Calculated properties

| crystal | space group | case | theory | result |
|---|---|---|---|---|
| ordered GaAs₀.₅P₀.₅ | P-4m2 | 3/3 superlattice | r2SCAN meta-GGA | mass density 4.746 g/cm^3; nearest-neighbor distance averaged over all atoms 2.402 Å; length of lattice vector a 3.931 Å; c-axis lattice parameter 16.67 Å; average bond length from P to its 4 closest atoms 2.379 Å; average bond length from As to its 4 closest atoms 2.435 Å |
| Sb2Te2Se | R3m | - | r²SCAN+D4 | mass density 6.19 g/cm^3; ΔE vs. competing phases 30 meV/atom |
| Cs2Te5 | C2/m | - | r²SCAN+rVV10 | mass density 5.15 g/cm^3; ΔE vs. competing phases -16 meV/atom; atomisation energy per atom 2.70 eV atom⁻¹ |
| La₂Cu₂Sb₃As | P4mm | - | r²SCAN+rVV10 | mass density 7.40 g/cm^3; atomisation energy per atom 4.41 eV atom⁻¹; total DOS at the Fermi energy 0.229 per eV per atom |
| tetragonal double perovskite Sr₂ZnWO₆ | - | - | r2SCAN meta-GGA | mass density 6.92 g/cm^3; ΔE vs. competing phases -12 meV/atom; atomisation energy per atom 5.70 eV atom⁻¹ |
| NaZnH3 | C2/c | - | r2SCAN meta-GGA | mass density 2.52 g/cm^3; ΔE vs. competing phases 12 meV/atom; atomisation energy per atom 2.07 eV atom⁻¹ |
| UVN₃ | Pnma | - | r2SCAN meta-GGA | mass density 9.99 g/cm^3; ΔE vs. competing phases 132 meV/atom; atomisation energy per atom 6.25 eV atom⁻¹; total DOS at the Fermi energy 0.62 per eV per atom |
| BiBO₃ | R-3c | - | r²SCAN+rVV10 | mass density 6.89 g/cm^3; ΔE vs. competing phases 33 meV/atom; atomisation energy per atom 5.49 eV atom⁻¹ |
| Rb₂NaOsO₆ | Imm2 | - | r2SCAN meta-GGA | mass density 5.18 g/cm^3; atomisation energy per atom 4.19 eV atom⁻¹ |
| BaPdH | Cmcm | - | r2SCAN meta-GGA | mass density 5.77 g/cm^3; atomisation energy per atom 3.26 eV atom⁻¹; total DOS at the Fermi energy 0.145 per eV per atom |
| CrGa | Fd-3m | - | HSE06+D3 | mass density 6.87 g/cm^3 |
| BaY₃H₅ | P4/nmm | - | r2SCAN meta-GGA | mass density 4.24 g/cm^3; ΔE vs. competing phases 46 meV/atom; atomisation energy per atom 3.52 eV atom⁻¹; total DOS at the Fermi energy 0.38 per eV per atom |
| NaNb₃Se₆ | P-62m | - | r²SCAN+rVV10 | mass density 5.37 g/cm^3; ΔE vs. competing phases 7 meV/atom; atomisation energy per atom 4.87 eV atom⁻¹; total DOS at the Fermi energy 0.68 per eV per atom |
| ZrSe₃ | P2₁/m | - | r²SCAN+rVV10 | mass density 5.66 g/cm^3; ΔE vs. competing phases -62 meV/atom; atomisation energy per atom 4.76 eV atom⁻¹ |
| Na₂PdC₂ | P-3m1 | - | r2SCAN meta-GGA | mass density 3.27 g/cm^3; atomisation energy per atom 4.33 eV atom⁻¹ |
| Li₂Be₃Si | P6₃/mmc | - | r2SCAN meta-GGA | mass density 1.72 g/cm^3; ΔE vs. competing phases 89 meV/atom; atomisation energy per atom 3.26 eV atom⁻¹; total DOS at the Fermi energy 0.07 per eV per atom |